Simulation summary

tausonite (SrTiO3) was studied in PBE, where its cell volume V equals 60.80 Å³, its number of atoms in the cell equals 5 and its volume per atom equals 12.16 Å³. Within PBEsol, Ca1 Cu2 Ge1 Se4 [I-4] is found to have a cell volume V (Z = 2) of 383.8 Å³. Within r2SCAN, Na3BN2 [I4/mmm] is found to have a cell volume V (12 atoms) of 168.5 Å³ and a volume per atom of 14.04 Å³. SrZrAs2 (strontium zirconium arsenide) [R-3m] was studied in PBE, where its cell volume V (hexagonal axes, Z = 3) equals 304.2 Å³ and its volume per atom equals 25.35 Å³.